1. B6P5As (No. 8): r²SCAN volume of the unit cell (24 atoms) 287.1 Å³, volume per atom 11.96 Å³